Cu3SnBr2F6 [C2/m] / r²SCAN+U / energy above hull: 77 meV/atom / states at Fermi level: 0.18 per eV per atom / unenhanced Sommerfeld coefficient: 5.2 mJ/(mol K²) / density: 4.19 g/cm³ / formation energy with spin-orbit coupling: -1.699 eV/atom
amorphous C58Si16N14H12 at 2.920 g/cm³ / r²SCAN+rVV10 (remark: a learned potential made the glass; the glass is under strong stress; the alloy has partly unmixed) / vibrational entropy at 300 K: 0.746 k_B per atom / zero-point energy: 166 meV/atom
Na3GeTe3 [P2_1/c] / r²SCAN+rVV10 / isochoric heat capacity (50 K): 88.9 J/(mol K) / isochoric heat capacity (100 K): 137.2 J/(mol K) / isochoric heat capacity (200 K): 163.1 J/(mol K) / isochoric heat capacity (298 K): 169.4 J/(mol K) / isochoric heat capacity (600 K): 172.9 J/(mol K) / isochoric heat capacity (1000 K): 174.3 J/(mol K)
amorphous Si72Al28 oxide / r²SCAN+rVV10 (remark: a learned potential made the glass) / vibrational entropy at 300 K: 1.71 k_B per atom / zero-point energy: 101 meV/atom
ZnInMoF6 [P312] / r²SCAN+U / isochoric heat capacity (50 K): 61.2 J/(mol K) / isochoric heat capacity (100 K): 113.4 J/(mol K) / isochoric heat capacity (200 K): 172.8 J/(mol K) / isochoric heat capacity (298 K): 196.2 J/(mol K) / isochoric heat capacity (600 K): 216.9 J/(mol K) / isochoric heat capacity (1000 K): 221.4 J/(mol K)
Y3Co3Ga8 [Immm] / PBEsol+DMFT at 600 K with a fixed double counting / magnetic ions' share of the states at the poorer edge of the gap by DMFT, taken as 0 if there is no gap or a wide band sets it: 0.00 % / electronic heat capacity coefficient by DMFT: 38.1 mJ/(mol K²)
Ca2PdZrO6 [P2_1/m] / PET-MAD, harmonic, at constant volume, on a structure that the potential relaxed and DFT didn't / harmonic heat capacity at 298 K by a learned potential: 193 J/(mol K)
Ag2Se (silver selenide) [Pnma] / GGA-PBEsol / lowest optical phonon at the zone centre (negative if imaginary): 30.96 cm⁻¹ / mean linear thermal expansion coefficient at 300 K: 20.04 10⁻⁶/K / mean Grüneisen parameter at 300 K: 2.284 / heat capacity at constant pressure at 300 K: 76.26 J/(mol K) / entropy at 298.15 K: 140.43 J/(mol K) [measured: Ag2Se (P212121): heat capacity 82.74 J/(mol K) (single crystal, 295.3 K), standard entropy 150.7 J/(mol K) (298.15 K); Ag2Se (orthorhombic, P212121): linear thermal expansion coefficient 31.8 10⁻⁶/K (295 to 373 K, average over axes, X-ray diffraction)]
amorphous 75.8HfO2·24.2Ta2O5 / r²SCAN+rVV10 (remark: a learned potential made the glass) / vibrational entropy at 300 K: 2.43 k_B per atom / zero-point energy: 69.8 meV/atom
Sr3Al2N4 [Pnna] / r²SCAN / isochoric heat capacity (50 K): 35.1 J/(mol K) / isochoric heat capacity (100 K): 81.0 J/(mol K) / isochoric heat capacity (200 K): 140.4 J/(mol K) / isochoric heat capacity (298 K): 173.7 J/(mol K) / isochoric heat capacity (600 K): 208.8 J/(mol K) / isochoric heat capacity (1000 K): 218.7 J/(mol K)
YAuGeTe3 [Cmcm] / r²SCAN+rVV10 / energy above hull: 124 meV/atom / cohesive energy: 3.91 eV/atom / states at Fermi level: 0.12 per eV per atom / unenhanced Sommerfeld coefficient: 1.68 mJ/(mol K²) / density: 7.17 g/cm³ / formation energy with spin-orbit coupling: -0.614 eV/atom
IrRh3 [I4/mmm] / PBEsol+DMFT / electronic heat capacity coefficient γ: 12.292 mJ/(mol K²)
CaSc4Pd5 [P4/mmm] / r²SCAN / energy above hull: 0.0 meV/atom / cohesive energy: 4.74 eV/atom / states at Fermi level: 0.53 per eV per atom / unenhanced Sommerfeld coefficient: 12.4 mJ/(mol K²) / density: 6.70 g/cm³
SrNiAuZn [R3m] / PBEsol+DMFT / electronic heat capacity coefficient γ: 4.828 mJ/(mol K²)
BaMg2(PO4)2 [R-3] / r²SCAN / vibrational entropy (50 K): 14 J/(mol K) / vibrational entropy (100 K): 51 J/(mol K) / vibrational entropy (200 K): 134 J/(mol K) / vibrational entropy (298 K): 209 J/(mol K) / vibrational entropy (600 K): 386 J/(mol K) / vibrational entropy (1000 K): 537 J/(mol K)
V4Ni2N [Fd-3m] / r²SCAN / energy above hull: 0.0 meV/atom / cohesive energy: 5.30 eV/atom / states at Fermi level: 0.63 per eV per atom / unenhanced Sommerfeld coefficient: 10.36 mJ/(mol K²) / density: 7.10 g/cm³
Ca2Mg2Zn [R-3m] / r²SCAN / energy above hull: 67 meV/atom / cohesive energy: 1.92 eV/atom / states at Fermi level: 0.64 per eV per atom / unenhanced Sommerfeld coefficient: 7.55 mJ/(mol K²) / density: 2.40 g/cm³
Cs7Au5H2 [Immm] / r²SCAN / energy above hull: 54 meV/atom / cohesive energy: 2.18 eV/atom / states at Fermi level: 0.47 per eV per atom / unenhanced Sommerfeld coefficient: 15.4 mJ/(mol K²) / density: 6.02 g/cm³ / formation energy with spin-orbit coupling: -0.255 eV/atom
BaFe2P2 [I4/mmm] / GGA-PBEsol / mean linear thermal expansion coefficient at 300 K: 8.726 10⁻⁶/K / mean Grüneisen parameter at 300 K: 1.185 / heat capacity at constant pressure at 300 K: 110.40 J/(mol K) / entropy at 298.15 K: 129.05 J/(mol K)
Zr4Nb2C3Sb3 [C2/c] / r²SCAN / energy above hull: 51 meV/atom / cohesive energy: 6.28 eV/atom / states at Fermi level: 0.48 per eV per atom / unenhanced Sommerfeld coefficient: 13.7 mJ/(mol K²) / density: 7.62 g/cm³ / formation energy with spin-orbit coupling: -0.767 eV/atom
AgCuZnSiTe4 [I-4] / r²SCAN+rVV10 / vibrational entropy (50 K): 59.2 J/(mol K) / vibrational entropy (100 K): 138.4 J/(mol K) / vibrational entropy (200 K): 252.0 J/(mol K) / vibrational entropy (298 K): 326.4 J/(mol K) / vibrational entropy (600 K): 461.6 J/(mol K) / vibrational entropy (1000 K): 563.2 J/(mol K)
Rh2Pt9Zn [P4/mmm] / r²SCAN / energy above hull: 11 meV/atom / cohesive energy: 5.43 eV/atom / states at Fermi level: 1.28 per eV per atom / unenhanced Sommerfeld coefficient: 36.2 mJ/(mol K²) / density: 18.87 g/cm³ / formation energy with spin-orbit coupling: -0.135 eV/atom
Rb3Pb2NpTe6 [C2/m] / r²SCAN+rVV10 / energy above hull: 41 meV/atom / cohesive energy: 3.33 eV/atom / states at Fermi level: 0.40 per eV per atom / unenhanced Sommerfeld coefficient: 11.3 mJ/(mol K²) / density: 6.00 g/cm³ / formation energy with spin-orbit coupling: -0.913 eV/atom
NiCo3B2 [Fmm2] / PBEsol+DMFT / electronic heat capacity coefficient γ: 31.542 mJ/(mol K²)
NaYPd6O8 [Pm-3] / r²SCAN / energy above hull: 0.0 meV/atom / cohesive energy: 4.55 eV/atom / states at Fermi level: 0.14 per eV per atom / unenhanced Sommerfeld coefficient: 5.4 mJ/(mol K²) / density: 7.66 g/cm³
MgZrMn4 [F-43m] / r²SCAN / energy above hull: 71 meV/atom / cohesive energy: 3.40 eV/atom / states at Fermi level: 0.69 per eV per atom / unenhanced Sommerfeld coefficient: 9.78 mJ/(mol K²) / density: 5.62 g/cm³
TiCo4Zn [F-43m] / r²SCAN / cohesive energy: 4.30 eV/atom / states at Fermi level: 1.07 per eV per atom / unenhanced Sommerfeld coefficient: 15.12 mJ/(mol K²) / density: 7.90 g/cm³
Si (silicon) [C2/m] / r²SCAN / vibrational entropy (50 K): 0.9 J/(mol K) / vibrational entropy (100 K): 4.2 J/(mol K) / vibrational entropy (200 K): 12.1 J/(mol K) / vibrational entropy (298 K): 19.3 J/(mol K) / vibrational entropy (600 K): 34.6 J/(mol K) / vibrational entropy (1000 K): 46.9 J/(mol K) [measured: Si (diamond, Fd-3m): standard entropy 18.8 J/(mol K) (298 K)]
Ti6C2N [P4_2/mnm] / r²SCAN+DMFT at 600 K with a fixed double counting / magnetic ions' share of the states at the poorer edge of the gap by DMFT, taken as 0 if there is no gap or a wide band sets it: 0.00 % / electronic heat capacity coefficient by DMFT: 15.3 mJ/(mol K²)
Mg4Pt2In3 [C2/m] / r²SCAN / energy above hull: 58 meV/atom / cohesive energy: 3.34 eV/atom / states at Fermi level: 0.25 per eV per atom / unenhanced Sommerfeld coefficient: 5.40 mJ/(mol K²) / density: 7.66 g/cm³ / formation energy with spin-orbit coupling: -0.505 eV/atom
TiTa5NiPt [Pmm2] / PBEsol+DMFT / electronic heat capacity coefficient γ: 9.280 mJ/(mol K²)
V6CrNi [Cmmm] / r²SCAN / energy above hull: 49 meV/atom / cohesive energy: 4.56 eV/atom / states at Fermi level: 0.89 per eV per atom / unenhanced Sommerfeld coefficient: 16.72 mJ/(mol K²) / density: 6.89 g/cm³